At the r²SCAN+SOC level, holes in manganese aluminum silicide (MnAlSi) (space group I4mm, #107) (remark: The undoped crystal's own electrons and holes change the coefficient by 10 μV/K or more up to 10¹⁸ per cm³ at 600 K and up to 10¹⁹ at 900 K, and the second set's often at heavier doping and lower temperature too. Those values, of which some even have their sign reversed, hang on the gap, and on giving electrons and holes the same relaxation time. HSE06 gives these bands a gap of 2.00 eV) shows a peak τ-scaled power factor σS²/τ at 300 K of 14 ×10¹⁰ W/(m K² s), a peak τ-scaled power factor σS²/τ at 600 K of 31 ×10¹⁰ W/(m K² s) and a peak τ-scaled power factor σS²/τ at 900 K of 52 ×10¹⁰ W/(m K² s).
According to r²SCAN+SOC, electrons in CuGePS (space group R3m, #160) (remark: The undoped crystal's own electrons and holes change the coefficient by 10 μV/K or more up to 10¹⁹ per cm³ at 300 K, up to 10²⁰ at 600 K and up to 10²⁰ at 900 K, and the second set's often at heavier doping and lower temperature too. Those values hang on the gap, and on giving electrons and holes the same relaxation time. r2SCAN usually makes a gap too narrow. HSE06 gives these bands a gap of 0.63 eV) has a peak τ-scaled power factor σS²/τ at 600 K under the constraint abs(S) ≥ 100 μV K⁻¹ of 37 ×10¹⁰ W/(m K² s).
According to r²SCAN+SOC, electrons in cesium bismuth bromide (CsBi2Br7) (space group P-1, #2) has a peak τ-scaled power factor σS²/τ at 300 K of 7.4 ×10¹⁰ W/(m K² s), a peak τ-scaled power factor σS²/τ at 600 K of 6.7 ×10¹⁰ W/(m K² s) and a peak τ-scaled power factor σS²/τ at 900 K of 6.0 ×10¹⁰ W/(m K² s).
According to r²SCAN+SOC, electrons in As5Te7I (space group Cm, #8) (remark: The undoped crystal's own electrons and holes change the coefficient by 10 μV/K or more up to 10¹⁹ per cm³ at 600 K and up to 10²⁰ at 900 K, and the second set's often at heavier doping and lower temperature too. Those values hang on the gap, and on giving electrons and holes the same relaxation time. r2SCAN usually makes a gap too narrow. HSE06 gives these bands a gap of 0.57 eV) has a peak τ-scaled power factor σS²/τ at 300 K of 11 ×10¹⁰ W/(m K² s), a peak τ-scaled power factor σS²/τ at 600 K of 24 ×10¹⁰ W/(m K² s) and a peak τ-scaled power factor σS²/τ at 900 K of 35 ×10¹⁰ W/(m K² s).
At the r²SCAN+SOC level, holes in strontium yttrium fluoride (SrY2F8) (space group C2/m, #12) (remark: The holes are so heavy that they may hop rather than move in bands, which the calculation assumes) shows a peak τ-scaled power factor σS²/τ at 300 K of 8.8 ×10¹⁰ W/(m K² s), a peak τ-scaled power factor σS²/τ at 600 K of 8.5 ×10¹⁰ W/(m K² s) and a peak τ-scaled power factor σS²/τ at 900 K of 9.6 ×10¹⁰ W/(m K² s).
At the r²SCAN+SOC level, electrons in Na2GeS3 (space group P2_1/c, #14) shows a peak τ-scaled power factor σS²/τ at 300 K of 11 ×10¹⁰ W/(m K² s), a peak τ-scaled power factor σS²/τ at 600 K of 15 ×10¹⁰ W/(m K² s) and a peak τ-scaled power factor σS²/τ at 900 K of 16 ×10¹⁰ W/(m K² s).
At the r²SCAN+SOC level, holes in LaHfTaO6 (space group P-31c) shows a peak τ-scaled power factor σS²/τ at 300 K of 17 ×10¹⁰ W/(m K² s), a peak τ-scaled power factor σS²/τ at 600 K of 25 ×10¹⁰ W/(m K² s) and a peak τ-scaled power factor σS²/τ at 900 K of 29 ×10¹⁰ W/(m K² s).
At the r²SCAN+SOC level, electrons in sodium lithium sulfide (NaLiS) (space group P4/nmm, #129) shows a peak τ-scaled power factor σS²/τ at 300 K of 2.4 ×10¹⁰ W/(m K² s), a peak τ-scaled power factor σS²/τ at 600 K of 6.9 ×10¹⁰ W/(m K² s) and a peak τ-scaled power factor σS²/τ at 900 K of 20 ×10¹⁰ W/(m K² s).
At the HSE06+SOC level, holes in Bi3W2SbO12 (space group P1, #1) shows a peak τ-scaled power factor σS²/τ at 300 K of 6.3 ×10¹⁰ W/(m K² s), a peak τ-scaled power factor σS²/τ at 600 K of 8.2 ×10¹⁰ W/(m K² s) and a peak τ-scaled power factor σS²/τ at 900 K of 7.4 ×10¹⁰ W/(m K² s).
At the HSE06+SOC level, electrons in SrCaZnSbAs (space group Cmc21) shows a peak τ-scaled power factor σS²/τ at 900 K under the constraint abs(S) ≥ 100 μV K⁻¹ of 20 ×10¹⁰ W/(m K² s).
According to r²SCAN+SOC, electrons in SnH5C2PO3 (space group Cc, #9) has a peak τ-scaled power factor σS²/τ at 300 K of 6.3 ×10¹⁰ W/(m K² s), a peak τ-scaled power factor σS²/τ at 600 K of 12 ×10¹⁰ W/(m K² s) and a peak τ-scaled power factor σS²/τ at 900 K of 15 ×10¹⁰ W/(m K² s).
At the r²SCAN+SOC level, holes in barium magnesium titanium nitride (BaMg3TiN4) (space group Cm, #8) shows a peak τ-scaled power factor σS²/τ at 300 K of 14 ×10¹⁰ W/(m K² s), a peak τ-scaled power factor σS²/τ at 600 K of 31 ×10¹⁰ W/(m K² s) and a peak τ-scaled power factor σS²/τ at 900 K of 36 ×10¹⁰ W/(m K² s).